Simulation summary

r2SCAN+rVV10 run on Mg2GaWO(OH)5Se2 (Pm) finished: energy of formation = -1.6 eV per atom
r2SCAN run on RhCu2Zn4 (Cmmm) finished: states at the Fermi level per eV per atom of its element (Rh 4d) = 0.51, states at the Fermi level per eV per atom of its element (Cu 3d) = 0.090, states at the Fermi level per eV per atom of its element (Zn 3d) = 0.010
r2SCAN+rVV10 with HSE06 band edges run on La2Zr2O7(110) (Fd-3m)/RbO(011) (Immm) junction finished: valence offset (film less substrate) = -2.32 eV, conduction offset (film less substrate) = -0.27 eV
r2SCAN run on Mg2SiO4 (P-3m1), self-localized hole finished: trapping energy = 0.86 eV, level above valence band = 2.42 eV, distortion energy = 1.56 eV
r2SCAN run on LaYMn4Si4 (P4/mmm) finished: net moment = 0.0 μB per atom
r2SCAN+rVV10 run on Sr5Bi2O2 (P4/mmm) finished: mean electron mass = 0.24 electron masses
r2SCAN run on LaY3S6 (P21/m) finished: energy above hull = 0.0 meV/atom, cohesive energy = 5.86 eV/atom, density = 4.12 g/cm³
HSE06 + SOC run on YBiO3 (R3c), n-type conduction finished: Seebeck coefficient at 600 K (doping 1e+18 per cm³) = -658 μV/K, Seebeck coefficient at 600 K (doping 1e+19 per cm³) = -460 μV/K, Seebeck coefficient at 600 K (doping 1e+20 per cm³) = -266 μV/K, Seebeck coefficient at 600 K (doping 1e+21 per cm³) = -100 μV/K
r2SCAN run on GeNb3O6 (P63/mcm) finished: states at the Fermi level = 0.26 per eV per atom
optB88-vdW run on Mn5Si3-type Zr5Si3 (P63/mcm), Ca substituting for Zr (15-fold site), 1-in-20 replacement finished: density of states within about 0.4 eV of the Fermi level = 0.534 states/eV per atom
r2SCAN+rVV10 run on PtV2S6 (C2/m) finished: exfoliation energy = 25.4 meV/Å², exfoliation energy = 77 meV/atom, layer states at Fermi level = 0.21 per eV per atom, layer band overlap = 0.24 eV, layer work function = 5.65 eV
r2SCAN run on CrN2 (P-6m2) finished: energy above hull = 254 meV/atom, cohesive energy = 4.68 eV/atom, density = 5.69 g/cm³
the Boltzmann equation for a metal (on r2SCAN's electron-phonon coupling, with PBEsol's spin-orbit correction) run on PdSnSe2 (Pmn21) finished: mean free path of electrons at 300 K in r2SCAN, with any correction for spin-orbit coupling = 8.9 nm, phonon-limited resistivity at 300 K in r2SCAN, with any correction for spin-orbit coupling = 47.11 μΩ cm, resistivity at 300 K of a square wire 8 nm wide in r2SCAN, with any correction for spin-orbit coupling = 37.3 μΩ cm, Drude lifetime of the electrons at 300 K = 19.55 fs, ratio of the highest to the lowest resistivity by direction in r2SCAN, with any correction for spin-orbit coupling = 6.08, phonon-limited resistivity at 300 K along the best direction in r2SCAN, with any correction for spin-orbit coupling = 24.83 μΩ cm
r2SCAN run on Zr2Ag4Zn3 (Fmmm) (remark: elastically unstable) finished: elastic constant (C11) = 219 GPa, elastic constant (C12) = 72.4 GPa, elastic constant (C13) = 65.3 GPa, elastic constant (C22) = 207 GPa, elastic constant (C23) = 89.2 GPa, elastic constant (C33) = 207 GPa
SOGGA run on Y3AsS2 (10-10) surface (P-3m1), d_slab = 6.8 Å finished: density of states within about 0.2 eV of the Fermi level = 0.509 states/eV per atom
r2SCAN run on SmCo12B6 (R-3m) finished: field gradient Vzz (B) = 0.70 ×10²¹ V/m², field gradient's asymmetry (B) = 0.65, quadrupole coupling size (B) = 0.688 MHz, highest NQR line (B) = 0.367 MHz
r2SCAN+U run on Mg14TiVO16 (Pmmm) finished: nearest neighbours (Mg–O) = 2.03 Å, nearest neighbours (Ti–O) = 2.11 Å, nearest neighbours (V–O) = 2.11 Å
PBEsol run on FeGa3 (P42/mnm), Nb substituting for Fe, 1 in 8 (remark: doubtful: the moment doesn't fit the electron count, so bands are partly filled on this k-mesh) finished: net spin moment of the cell = 0.631 μB, largest spin moment on one atom = 0.300 μB
r2SCAN run on Y3Ir2PtZn3 (P-62m) finished: absorption of a small sphere in water (400 to 700 nm) = 15 μm²/μm³, absorption of a small sphere in water (700 to 1350 nm) = 4.1 μm²/μm³
r2SCAN+rVV10 run on CuSbTe2 (Pna21) finished: field gradient Vzz (Cu) = 0.94 ×10²¹ V/m², field gradient's asymmetry (Cu) = 0.75, quadrupole coupling size (Cu) = 5.00 MHz, highest NQR line (Cu) = 2.72 MHz, field gradient Vzz (Sb) = 11.1 ×10²¹ V/m², field gradient's asymmetry (Sb) = 0.75
r2SCAN+D3(BJ) run on VSn4Te10 (P-3m1), -1% [11-20] uniaxial strain (remark: doubtful: it relaxed to a cell whose proportions differ from the given one's by over 8%) finished: volume = 31 Å³ per atom
r2SCAN run on La2RhZn5 (Cmcm) finished: plasma frequency = 3.06 eV, rms Fermi velocity = 3.38 ×10⁵ m/s, resistivity times mean free path = 19.6 ×10⁻¹⁶ Ω m², lowest plasma frequency = 2.29 eV, highest plasma frequency = 3.60 eV, resistivity times mean free path along best axis = 15.5 ×10⁻¹⁶ Ω m²
SevenNet-l3i5 (machine-learned potential) run on AgAlSTe (Cc), P1 site ordering, fraction of unlike pairs = 67% finished: energy relative to the I212121 order = -8.446 meV/atom
EAM (force field) run on CoAg2Cu2 (I4/mmm), biaxially strained by +1% in the (001) plane finished: volume = 14 Å³ per atom